Computed values

r2SCAN meta-GGA predicts that SmNiPdP$_2$ (I$\bar{4}$m2) has a density ρ of 8.01 g/cm^3, a signed distance to the hull of all other phases (positive above) of 66 meV/atom and an electronic density of states at the Fermi level N(E$_F$) of 0.30 per eV per atom.